[PBEsol+D3] K-Li-Bi compound KLi2Bi in Pmmn, No. 59: unit-cell volume = 217.6 Å³, number of atoms in the cell = 8
[GGA-PBEsol] strontium calcium sulfide Sr3CaS4 in Pm-3m, No. 221: unit-cell volume (8 atoms) = 205.7 Å³
[r²SCAN] Mo2Co3Si Laves phase: unit-cell volume = 142.8 Å³, number of formula units Z = 2, volume per atom = 11.90 Å³
[r²SCAN] Ni-Ga-Al compound Ni3Ga2Al2 in I4/mmm, No. 139: unit-cell volume = 173.7 Å³, number of formula units Z = 2
[r²SCAN] yttrium palladium mercury germanide YPdHgGe2 in I-4m2, No. 119: unit-cell volume (10 atoms) = 197.3 Å³
[revTPSS] L12 CrPt3 in Pm-3m, No. 221: unit-cell volume = 57.72 Å³, number of atoms in the cell = 4
[rigid-ion Morse (force field)] quartz (SiO2) in P3121, No. 152: unit-cell volume = 114.1 Å³, number of atoms in the cell = 9
[HSE06] Ca-Zn-In compound CaZn2In in P4/mmm, No. 123: unit-cell volume (Z = 1) = 89.25 Å³
[rigid-ion Morse (force field)] ZrGeO4 in P21/c, No. 14: unit-cell volume (12 atoms) = 132.2 Å³
[r²SCAN] Hf-Cu-Au-Al compound Hf6CuAuAl4 in I4/mmm, No. 139: unit-cell volume = 439.0 Å³, number of atoms in the cell = 24
[r²SCAN+D3(BJ)] calcium hafnium nitride CaHfN2 in R-3m, No. 166: unit-cell volume (hexagonal axes, Z = 3) = 154.2 Å³
[PET-OMat-S (machine-learned potential)] ZnSO4 in I-4, No. 82: unit-cell volume = 191.2 Å³, number of atoms in the cell = 12
[HISS] W2Mo2Ru10AgIr in Imm2, No. 44: unit-cell volume = 442.1 Å³, number of formula units Z = 2
[r²SCAN] copper beryllium boride Cu2Be3B in R-3m, No. 166: unit-cell volume (hexagonal axes, Z = 3) = 149.9 Å³, volume per atom = 8.330 Å³
[vdW-DF2] HfNi2Si2 in I4/mmm: unit-cell volume = 143.9 Å³, number of formula units Z = 2
[r²SCAN+U] BaPuTi2O6 in Pmmm: unit-cell volume (20 atoms) = 247.6 Å³
[r²SCAN] TlSe-type KInS2: unit-cell volume (16 atoms) = 409.6 Å³, volume per atom = 25.60 Å³
[r²SCAN] lithium calcium yttrium oxide LiCa2YO4 in Fmm2, No. 42: unit-cell volume = 421.8 Å³, number of formula units Z = 4, volume per atom = 13.18 Å³
[PBEsol+D3(BJ)] orthorhombic SiS2 (remark: doubtful: it relaxed to a cell whose proportions differ from the given one's by over 8%): unit-cell volume (12 atoms) = 263.3 Å³
[r²SCAN+D3(BJ)] chalcopyrite CuGaSe2: unit-cell volume = 345.0 Å³, number of atoms in the cell = 16
[WC] Hf-Au-Cu-Zn compound HfAuCuZn in F-43m, No. 216: unit-cell volume (16 atoms) = 250.2 Å³
[r²SCAN+rVV10] VSbO5 in C2/c: unit-cell volume (Z = 4) = 395.4 Å³
[r²SCAN] indium aluminum arsenide InAl5As6 in Pmm2, No. 25: unit-cell volume (Z = 1) = 284.5 Å³, volume per atom = 23.71 Å³
[HISS] Zn3V2O8 in R-3m: unit-cell volume (hexagonal axes, 39 atoms) = 427.6 Å³